DFT results

Crystal; Symmetry; Case; Theory; Remark; Result
InGaZnO4; P2/m, monoclinic; nearest-neighbor Sn_In–N_O pair, ordered arrangement of the alloy atoms; r2SCAN; -; "metastable trap level E_t − E_v (+4/+3) -0.23 eV; metastable trap level E_t − E_v (+3/+2) -0.43 eV; metastable trap level E_t − E_v (+2/+1) -0.37 eV"
monoclinic ZrO2; P21/c; Ti on Zr's site next to a vacancy of Zr; r2SCAN; Ti_Zr–v_Zr can rearrange into a lower defect; metastable trap level E_t − E_v (−3/−4) 1.03 eV